{"formula": "Nb3Pd", "sg": "No. 223", "xc": "optPBE-vdW", "volume of the unit cell [Å³]": 140.6, "number of atoms in the cell": 8}
{"formula": "K5As4", "sg": "No. 14", "xc": "DFT-PBEsol", "volume of the unit cell [Å³]": 628.7, "number of formula units Z": 2}
{"formula": "CdMn4O5", "sg": "I-4", "xc": "r²SCAN+U", "volume of the unit cell (Z = 2) [Å³]": 276.6}
{"formula": "Rb2NaOsO6", "sg": "No. 42", "xc": "r²SCANh", "volume of the unit cell [Å³]": 614.0, "number of atoms in the cell": 40}